DFT results

Bi$_{6}$SeO$_{12}$ (R$\bar{3}$, #148), Bi monovacancy, chemical potentials set by the host's decomposition products
functional: r²SCAN with HSE06 band edges
defect formation energy of the +2 charge state for E$_{F}$ at the valence band edge: 0.87 eV
defect formation energy of the +1 charge state for E$_{F}$ at the valence band edge: 1.35 eV
defect formation energy of the -3 charge state for E$_{F}$ at the valence band edge: 6.41 eV

CsHoCdTe$_{3}$ (Cmcm, #63), Li incorporated on the Cd sublattice, optimal growth conditions for forming the defect
functional: r²SCAN+rVV10 with HSE06 band edges
defect formation energy of the +1 charge state for E$_{F}$ at the valence band edge: 1.22 eV
defect formation energy of the 0 charge state for E$_{F}$ at the valence band edge: 0.70 eV
defect formation energy of the -1 charge state for E$_{F}$ at the valence band edge: 0.75 eV

chalcopyrite BeSiAs2 (I-42d), Li on Be's site, in the growth that favours it most
functional: r²SCAN with HSE06 band edges
defect formation energy of the 0 charge state for E$_{F}$ at the valence band edge: 1.39 eV
defect formation energy of the -1 charge state for E$_{F}$ at the valence band edge: 1.45 eV

fergusonite lutetium niobate, Cl incorporated on the O sublattice, 8f site at (0.17, 0.29, 0.66), most favorable growth conditions for the defect
functional: r²SCAN with HSE06 band edges
remark: further charges may be stable
defect formation energy of the 0 charge state for E$_{F}$ at the valence band edge: 2.71 eV
defect formation energy of the -1 charge state for E$_{F}$ at the valence band edge: 6.75 eV

Rb$_{2}$AgAs$_{3}$Se$_{6}$ (P2$_{1}$/c, #14), interstitial Se, optimal growth conditions for forming the defect
functional: r²SCAN+rVV10 with HSE06 band edges
remark: further charges may be stable
defect formation energy of the 0 charge state for E$_{F}$ at the valence band edge: 0.81 eV
defect formation energy of the -1 charge state for E$_{F}$ at the valence band edge: 2.18 eV
defect formation energy of the -2 charge state for E$_{F}$ at the valence band edge: 3.47 eV

In2S3 (I41/amd), P on S's site, site 16h at 0 0.02 0.41, in the growth that favours it most
functional: r²SCAN with HSE06 band edges
defect formation energy of the +1 charge state for E$_{F}$ at the valence band edge: 1.21 eV
defect formation energy of the 0 charge state for E$_{F}$ at the valence band edge: 1.57 eV
defect formation energy of the -1 charge state for E$_{F}$ at the valence band edge: 2.21 eV

Cu$_{2}$B$_{2}$SeS$_{3}$ (C2, #5), Cu monovacancy, optimal growth conditions for forming the defect
functional: r²SCAN with HSE06 band edges
defect formation energy of the 0 charge state for E$_{F}$ at the valence band edge: 0.71 eV
defect formation energy of the -1 charge state for E$_{F}$ at the valence band edge: 0.80 eV

WMoSe$_{4}$ (Cmm2, #35), Nb incorporated on the W sublattice, optimal growth conditions for forming the defect
functional: r²SCAN+rVV10 with HSE06 band edges
defect formation energy of the 0 charge state for E$_{F}$ at the valence band edge: 0.24 eV
defect formation energy of the -1 charge state for E$_{F}$ at the valence band edge: 0.34 eV

CaSnO3 (R-3), Sn on Ca's site, in the growth that favours it most
functional: r²SCAN with HSE06 band edges
remark: further charges may be stable
defect formation energy of the +2 charge state for E$_{F}$ at the valence band edge: -5.47 eV
defect formation energy of the +1 charge state for E$_{F}$ at the valence band edge: -1.91 eV
defect formation energy of the 0 charge state for E$_{F}$ at the valence band edge: 1.32 eV

CH$_{10}$AlFN$_{2}$O$_{6}$P$_{2}$ (Cmcm, #63), F monovacancy, chemical potentials set by the host's decomposition products
functional: r²SCAN+rVV10 with HSE06 band edges
remark: further charges may be stable
defect formation energy of the +1 charge state for E$_{F}$ at the valence band edge: -1.79 eV
defect formation energy of the 0 charge state for E$_{F}$ at the valence band edge: 3.53 eV
defect formation energy of the -1 charge state for E$_{F}$ at the valence band edge: 9.49 eV

In$_{7}$GaP$_{8}$ (F$\bar{4}$3m, #216), Mn incorporated on the Ga sublattice, optimal growth conditions for forming the defect
functional: r²SCAN+rVV10 with HSE06 band edges
defect formation energy of the -1 charge state for E$_{F}$ at the valence band edge: 1.25 eV

3C-gallium phosphide, H interstitial defect, optimal growth conditions for forming the defect
functional: r²SCAN with HSE06 band edges
defect formation energy of the +1 charge state for E$_{F}$ at the valence band edge: 1.17 eV
defect formation energy of the -1 charge state for E$_{F}$ at the valence band edge: 3.73 eV

KSc2F7 (Cmmm), Zn on Sc's site, in the growth that favours it most
functional: r²SCAN with HSE06 band edges
remark: further charges may be stable
defect formation energy of the 0 charge state for E$_{F}$ at the valence band edge: 0.58 eV
defect formation energy of the -1 charge state for E$_{F}$ at the valence band edge: 3.57 eV

Ag$_{2}$Al$_{2}$TeS$_{3}$ (C2, #5), Te-on-S antisite defect, Wyckoff 4c, x = 0.25, y = 0.29, z = 0.7, in the chemical potential limit that most favors the defect
functional: r²SCAN with HSE06 band edges
defect formation energy of the +2 charge state for E$_{F}$ at the valence band edge: 0.48 eV
defect formation energy of the +1 charge state for E$_{F}$ at the valence band edge: -0.37 eV
defect formation energy of the 0 charge state for E$_{F}$ at the valence band edge: 0.14 eV

PKU-5 (Al4B6O15), Al on B's site, site 9b at 0.2 0.14 0.66, in the growth that favours it most
functional: r²SCAN with HSE06 band edges
remark: further charges may be stable
defect formation energy of the 0 charge state for E$_{F}$ at the valence band edge: 1.62 eV
defect formation energy of the -1 charge state for E$_{F}$ at the valence band edge: 8.09 eV
defect formation energy of the -2 charge state for E$_{F}$ at the valence band edge: 13.95 eV

barium metatantalate (P$\bar{3}$1m, #162), Ta monovacancy, optimal growth conditions for forming the defect
functional: r²SCAN with HSE06 band edges
defect formation energy of the +3 charge state for E$_{F}$ at the valence band edge: 4.09 eV
defect formation energy of the +2 charge state for E$_{F}$ at the valence band edge: 4.34 eV
defect formation energy of the 0 charge state for E$_{F}$ at the valence band edge: 6.67 eV
defect formation energy of the -1 charge state for E$_{F}$ at the valence band edge: 8.63 eV
defect formation energy of the -2 charge state for E$_{F}$ at the valence band edge: 11.35 eV
defect formation energy of the -4 charge state for E$_{F}$ at the valence band edge: 17.04 eV

K$_{3}$VO$_{3}$S (P2$_{1}$/m, #11), S monovacancy, optimal growth conditions for forming the defect
functional: r²SCAN with HSE06 band edges
remark: further charges may be stable
defect formation energy of the +2 charge state for E$_{F}$ at the valence band edge: -1.14 eV
defect formation energy of the +1 charge state for E$_{F}$ at the valence band edge: -1.25 eV
defect formation energy of the 0 charge state for E$_{F}$ at the valence band edge: 1.25 eV

AgHg2GaS4 (I-42m), Si on Ga's site, in the growth that favours it most
functional: r²SCAN with HSE06 band edges
defect formation energy of the +1 charge state for E$_{F}$ at the valence band edge: -0.96 eV
defect formation energy of the 0 charge state for E$_{F}$ at the valence band edge: 0.22 eV

In$_{3}$AlSb$_{4}$ (P$\bar{4}$3m, #215), Sb monovacancy, optimal growth conditions for forming the defect
functional: r²SCAN+rVV10 with HSE06 band edges
remark: further charges may be stable
defect formation energy of the -3 charge state for E$_{F}$ at the valence band edge: 4.77 eV

Bi3Al5O12 (Ia-3d), Pb on Bi's site, in the growth that favours it most
functional: r²SCAN with HSE06 band edges
defect formation energy of the -1 charge state for E$_{F}$ at the valence band edge: 2.15 eV

TiFeIrAl (F$\bar{4}$3m, #216), Fe monovacancy, optimal growth conditions for forming the defect
functional: r²SCAN with HSE06 band edges
remark: further charges may be stable
defect formation energy of the -2 charge state for E$_{F}$ at the valence band edge: 1.55 eV

CaAgBi (P63mc), O on Bi's site, in the growth that favours it most
functional: r²SCAN+rVV10 with HSE06 band edges
remark: further charges may be stable
defect formation energy of the 0 charge state for E$_{F}$ at the valence band edge: 2.84 eV
defect formation energy of the -1 charge state for E$_{F}$ at the valence band edge: 2.84 eV
defect formation energy of the -3 charge state for E$_{F}$ at the valence band edge: 2.95 eV

2H-tungsten disulfide (P6$_{3}$/mmc, #194), N interstitial defect, optimal growth conditions for forming the defect
functional: r²SCAN+rVV10 with HSE06 band edges
defect formation energy of the +1 charge state for E$_{F}$ at the valence band edge: 3.76 eV
defect formation energy of the 0 charge state for E$_{F}$ at the valence band edge: 3.54 eV
defect formation energy of the -1 charge state for E$_{F}$ at the valence band edge: 4.21 eV

AgCuZnSnTe$_{4}$ (I$\bar{4}$, #82), Sr incorporated on the Ag sublattice, optimal growth conditions for forming the defect
functional: r²SCAN+rVV10 with HSE06 band edges
defect formation energy of the +1 charge state for E$_{F}$ at the valence band edge: 1.69 eV
defect formation energy of the 0 charge state for E$_{F}$ at the valence band edge: 2.12 eV

barium disilicate (Pnma, #62), O monovacancy, 8d site (0.09, 0.04, 0.76), growth conditions most favorable to the defect
functional: r²SCAN with HSE06 band edges
remark: further charges may be stable
defect formation energy of the +2 charge state for E$_{F}$ at the valence band edge: -5.68 eV
defect formation energy of the +1 charge state for E$_{F}$ at the valence band edge: -1.92 eV
defect formation energy of the 0 charge state for E$_{F}$ at the valence band edge: 1.03 eV

andalusite (Al$_{2}$SiO$_{5}$), interstitial Si, optimal growth conditions for forming the defect
functional: r²SCAN with HSE06 band edges
defect formation energy of the +2 charge state for E$_{F}$ at the valence band edge: -3.97 eV
defect formation energy of the +1 charge state for E$_{F}$ at the valence band edge: 0.69 eV
defect formation energy of the 0 charge state for E$_{F}$ at the valence band edge: 5.56 eV
defect formation energy of the -1 charge state for E$_{F}$ at the valence band edge: 10.75 eV

α-magnesium bismuthide (P$\bar{3}$m1, #164), Te incorporated on the Bi sublattice, optimal growth conditions for forming the defect
functional: r²SCAN+rVV10 with HSE06 band edges
defect formation energy of the +1 charge state for E$_{F}$ at the valence band edge: 0.10 eV
defect formation energy of the 0 charge state for E$_{F}$ at the valence band edge: 0.34 eV

kieserite (MgSO$_{4}$·H$_{2}$O), Li interstitial defect, optimal growth conditions for forming the defect
functional: r²SCAN with HSE06 band edges
remark: further charges may be stable
defect formation energy of the +1 charge state for E$_{F}$ at the valence band edge: -2.31 eV

MgZnSe$_{2}$ (P3m1, #156), Li incorporated on the Mg sublattice, optimal growth conditions for forming the defect
functional: r²SCAN+rVV10 with HSE06 band edges
remark: further charges may be stable
defect formation energy of the +1 charge state for E$_{F}$ at the valence band edge: 1.45 eV
defect formation energy of the 0 charge state for E$_{F}$ at the valence band edge: 1.01 eV
defect formation energy of the -1 charge state for E$_{F}$ at the valence band edge: 1.57 eV

AuGeAs (C2), Te on As's site, in the growth that favours it most
functional: r²SCAN with HSE06 band edges
defect formation energy of the +1 charge state for E$_{F}$ at the valence band edge: 0.23 eV
defect formation energy of the 0 charge state for E$_{F}$ at the valence band edge: 0.68 eV

YScSe$_{3}$ (C2/m, #12), Sc monovacancy, 2d (0, 0.5, 0.5), growth limit minimizing the defect's ΔH$_{f}$
functional: r²SCAN+rVV10 with HSE06 band edges
remark: further charges may be stable
defect formation energy of the +1 charge state for E$_{F}$ at the valence band edge: 2.66 eV
defect formation energy of the 0 charge state for E$_{F}$ at the valence band edge: 3.10 eV
defect formation energy of the -1 charge state for E$_{F}$ at the valence band edge: 3.25 eV
defect formation energy of the -2 charge state for E$_{F}$ at the valence band edge: 3.27 eV
defect formation energy of the -3 charge state for E$_{F}$ at the valence band edge: 3.57 eV

Rb$_{2}$TbYO$_{4}$ (P$\bar{3}$m1, #164), Y-on-Tb antisite defect, optimal growth conditions for forming the defect
functional: r²SCAN with HSE06 band edges
defect formation energy of the 0 charge state for E$_{F}$ at the valence band edge: -0.04 eV